With r2SCAN with HSE06 band edges, we obtain for an oxygen-site vacancy in PdLi2O2 in Immm (remark: further charges may be stable) a PL FWHM (300 K, hole capture, initial charge -1) of 0.52 eV.
Calculations on substitutional nitrogen on the oxygen site in Sr2GeO4 in P21/c (reduced coordinates (0.28, 0.52, 0.06), position 4e) with HSE06 yield a PL FWHM (300 K, hole capture, initial charge -1) of 0.68 eV.
Calculations on interstitial barium in Ti5BaO11 in P21/c with r2SCAN with HSE06 band edges yield a PL FWHM (300 K, hole capture, initial charge +1) of 0.60 eV.
Calculations on a sulfur-site vacancy in GeSb4S7 in P21/m (reduced coordinates (0.54, 0.25, 0.32), position 2e) with r2SCAN+rVV10 with HSE06 band edges (remark: further charges may be stable) yield a PL FWHM (300 K, hole capture, initial charge -2) of 0.30 eV.
Calculations on substitutional chlorine on the oxygen site in SnCa6O8 in Fm-3m (reduced coordinates (0.22, 0, 0), position 24e) with r2SCAN with HSE06 band edges (remark: further charges may be stable) yield a PL FWHM (300 K, hole capture, initial charge -1) of 0.66 eV.
Calculations on substitutional aluminum on the magnesium site in Mg2SeO3F2 in Pnma with r2SCAN with HSE06 band edges yield a PL FWHM (300 K, hole capture, initial charge 0) of 0.89 eV.
With r2SCAN with HSE06 band edges, we obtain for a tungsten-site vacancy in W2Sr3O9 in C2/c (remark: further charges may be stable) a PL FWHM (300 K, hole capture, initial charge -2) of 0.74 eV.
With r2SCAN with HSE06 band edges, we obtain for substitutional niobium on the titanium site in TiPbO3 in C2/c (reduced coordinates (0, 0.7, 0.25), position 4e) a PL FWHM (300 K, hole capture, initial charge 0) of 0.60 eV.
Calculations on substitutional oxygen on the fluorine site in HoNaRb2F6 in I4/m (reduced coordinates (0, 0, 0.26), position 4e) with r2SCAN with HSE06 band edges yield a PL FWHM (300 K, hole capture, initial charge -1) of 0.80 eV.
With r2SCAN with HSE06 band edges, we obtain for antisite oxygen on the antimony sublattice in Ca3SbBO3 in P63/mmc a FWHM at 300 K of the luminescence from electron capture by a centre of charge +1 of 0.48 eV.
Calculations on N on Se's site in CuZn2AlSe4 in I-42m with r2SCAN with HSE06 band edges (remark: further charges may be stable) yield a FWHM at 300 K of the luminescence from electron capture by a centre of charge 0 of 0.26 eV.
Calculations on a tellurium-site vacancy in AlZnSbTe in R3m with r2SCAN+rVV10 with HSE06 band edges (remark: further charges may be stable) yield a PL FWHM (300 K, hole capture, initial charge -2) of 0.25 eV.